* SrScIO6 (P312): r²SCAN unit cell volume (Z = 1) 130.3 Å³, volume per atom 14.48 Å³
* CaBi2 (Cmcm): MACE-MPA-0 (machine-learned potential) volume of the conventional unit cell (12 atoms) 383.4 Å³
* lutetium(III) sulfide (Lu2S3) (R-3c): SevenNet-0 (machine-learned potential) volume of the unit cell (hexagonal axes, Z = 6) 716.8 Å³, volume per atom 23.89 Å³
* Cd5Mg2Te7 (R3m): r²SCAN cell volume V (hexagonal axes) 1462 Å³, number of formula units Z 3
* MgYIr2Ga2 (P-3m1): GGA-PBEsol cell volume V (6 atoms) 103.3 Å³
* Ag5InF8 (C2/m): GGA-PBEsol volume of the unit cell (Z = 2) 436.4 Å³
* InGaP2 (R-3m): r2SCAN+rVV10 cell volume (hexagonal axes) 548.6 Å³, number of formula units Z 6
* MgZn2S2Te (P3m1): r²SCAN unit-cell volume (Z = 1) 141.2 Å³, volume per atom 23.54 Å³